Simulation summary

crystal & space group & functional & result \\
\hline
Co-Ni-Cu compound Co4NiCu & Cm, monoclinic & MACE-MPA-0 (machine-learned potential) & cell volume V (12 atoms) 133.2 Å³ \\
Ba5Bi6O18 & P1 & DFT-r2SCAN & conventional cell volume 460.5 Å³; number of formula units Z 1; volume per atom 15.88 Å³ \\